YAu2ZnGa2 (P-3m1, No. 164) by r2SCAN meta-GGA → zz component of the Y electric-field-gradient tensor in its principal axis system -1.84 ×10²¹ V/m², yttrium electric field gradient (EFG) asymmetry parameter 0.00, zz component of the Ga electric-field-gradient tensor in its principal axis system 7.17 ×10²¹ V/m², gallium electric field gradient (EFG) asymmetry parameter 0.00, magnitude of the Ga quadrupole coupling constant 29.7 MHz, highest NQR transition frequency for Ga 14.8 MHz
BaSrYNbO6 (P222, No. 16) by r2SCAN meta-GGA → number of electrons in occupied 5p states per Ba atom 5.9, mean energy of the filled barium 5p states measured from the valence band edge -10.55 eV, number of electrons in occupied 4d states per Y atom 1.3, mean energy of the filled yttrium 4d states measured from the valence band edge -2.32 eV, number of electrons in occupied 4d states per Nb atom 2.5, mean energy of the filled niobium 4d states measured from the valence band edge -3.23 eV
LaCrOS2 (Pnma, No. 62) by r2SCAN meta-GGA (remark: without scattering by spins) → aa component of the lattice thermal conductivity tensor at 300 K (BTE with r2SCAN force constants) 5.13 W m-1 K-1, lattice thermal conductivity along the b axis at 300 K (BTE, r2SCAN) 11.88 W m-1 K-1, c-axis lattice thermal conductivity at 300 K from the Boltzmann transport equation with r2SCAN 4.11 W m-1 K-1, average lattice thermal conductivity κ_L at 300 K without isotope scattering (Boltzmann transport equation, r2SCAN) 7.11 W m-1 K-1, largest eigenvalue of κ_lat (r2SCAN, phonon BTE, T = 300 K) 11.88 W m-1 K-1
C5H7I3N2 (P-1, No. 2) by r²SCAN+rVV10 → hull distance 168 meV per atom, cohesive energy 4.19 eV/atom, density 2.96 g/cc, DFT+SOC formation energy -0.142 eV/atom
Y2BiO2 (I4/mmm, No. 139), for T = 300 K by r2SCAN meta-GGA (remark: metallic, and in good metals electrons carry most of the heat; the lattice part leaves out scattering by electrons, so may be too high) → lattice thermal conductivity along the a axis 5.6 W m-1 K-1, LTC along the b-axis 5.6 W m-1 K-1, κ_L along c 1.2 W m-1 K-1
Mg3Zn3GeO8 (C2/m, No. 12) by AM05 → calculated minimum direct band gap 2.115 eV
Na2Mn3O7 (P-1, No. 2) by r²SCAN+U → electron effective mass along a direction 12° from [001] 1.8 m_e, conduction-band effective mass at 21° from [111] 2.2 m_e, conduction-band effective mass at 12° from [1−10] 3.3 m_e
Bi2CuPtO6 (P21/c) by r²SCAN+U → calculated bandgap 0.73 eV
ScTiNi (Pnma, No. 62) by r2SCAN meta-GGA → Ti–Ni nearest-neighbor distance 2.33 Å, Sc–Ni nearest-neighbor distance 2.56 Å
Cs4RuO4 (I4/m, No. 87), (100) surface plane, slab thickness = 12.8 Å by r2SCAN meta-GGA (remark: not the ground state) → E_surf 0.38 J m-2
ScZr2Au3 (Cmmm, No. 65) by r2SCAN meta-GGA → bulk elastic modulus 130 GPa
P63/mmc MoSe2(0001) on Fm-3m PbS(100) by r²SCAN+rVV10 → W_sep 0.411 J m-2, minimum interfacial distance 3.60 Å, interface dipole (ID) 0.165 eV